According to r²SCAN+rVV10, K₈Sr₈Sn₈HCl₃₉ (P1, No. 1) has a ρ of 3.28 g cm⁻³, a ΔE vs. competing phases of 20 meV atom⁻¹ and a cohesion energy of 3.73 eV/atom.